Calculated properties

SrZnMoF7 (P21/c) by DFT (r2SCAN) → reflectance at 58.4 nm by TDDFT 5.18 %, reflectance at 30.4 nm by TDDFT 0.89 %, depth of absorption at 58.4 nm by TDDFT 9.7 nm, depth of absorption at 30.4 nm by TDDFT 14.5 nm
silicon ditelluride (I$\bar{4}$2d) by DFT (r2SCAN) → energy of formation -0.09 eV/atom
Ca$_2$HgO$_2$Cl$_2$ (C2/m) by DFT (r2SCAN) → energy above hull 0.0 meV/atom, cohesive energy 4.15 eV/atom, density 4.39 g/cm³, formation energy with spin-orbit coupling -2.308 eV/atom
Cu$_2$Au$_8$Al$_3$ (Cmmm) by DFT (r2SCAN) → permittivity at 633 nm (ε1) -20, permittivity at 633 nm (ε2) 10
I2IrLa2 (R-3m) by DFT (r2SCAN) → energy of formation -1.30 eV/atom
C$_{16}$H$_8$F$_6$O$_6$S$_2$ (P$\bar{1}$) by hybrid DFT (HSE06) → calculated band gap 2.53 eV
CaYMn$_2$O$_6$ (Pmc2$_1$) by r²SCAN+U → field gradient Vzz (Ca) -2.55 ×10²¹ V/m², field gradient's asymmetry (Ca) 0.26, quadrupole coupling size (Ca) 2.51 MHz, highest NQR line (Ca) 0.535 MHz, field gradient Vzz (Y) -5.29 ×10²¹ V/m², field gradient's asymmetry (Y) 0.60
alpha-Ga2O3 (R-3c), Ga vacancy by r²SCAN with HSE06 band edges → zero phonon line (electron capture at charge -2) 2.21 eV, relaxation energy (electron capture at charge -2) 1.21 eV, mean phonon energy (electron capture at charge -2) 60 meV, lower bound on the Huang Rhys factor (electron capture at charge -2) 20.3, classical barrier to nonradiative capture (electron capture at charge -2) 0.21 eV, emission peak if radiative (electron capture at charge -2) 1.00 eV
Sr2Te6Tl3U (C2/m) by r²SCAN+rVV10 shifted to the HSE06 gap → refractive index at long wavelengths 3.22, electronic permittivity 10.4, refractive index at 589 nm 3.00, birefringence at long wavelengths 0.225, birefringence at 589 nm 0.349, onset of direct absorption at 1 per μm 0.94 eV
Ba$_8$FeNb$_6$O$_{24}$ (C2/m) by r²SCAN+U and HSE06 (remark: has imaginary modes) → electronic permittivity 4.50, refractive index 2.12, birefringence 0.088, reflectance below the gap 0.129, electronic polarisability 71.1 Å³ per formula unit, highest polar longitudinal frequency 855 cm-1
Na$_2$InYIBr$_5$ (P1), with the lattice vectors of Na$_2$InSbIBr$_5$ by DFT (r2SCAN) → lowest optical phonon at the zone centre (negative if imaginary) 35.33 cm⁻¹, mean electronic relative permittivity 3.493, long-wavelength refractive index (mean over directions) 1.869
CuCrGeS$_4$ (Imma), T = 300 K by DFT (r2SCAN) → frequency below which heat is carried in 100 nm grains (50%) 70 cm-1, frequency below which heat is carried in 100 nm grains (90%) 168 cm-1